- Zr3TiO8 (space group P-43m): MACE-MPA-0 (machine-learned potential) cell volume 136.1 Å³, number of formula units Z 1
- C18H15FN2O2 (space group P-1): r²SCAN+rVV10 conventional cell volume (Z = 2) 713.6 Å³
- wurtzite MgS (space group P6₃mc, #186): SCAN volume of the unit cell 89.75 Å³, number of atoms in the cell 4, volume per atom 22.44 Å³
- Cu₂Na₄S₃ (space group C2/m, #12): r2SCAN meta-GGA volume of the unit cell 412.4 Å³, number of formula units Z 2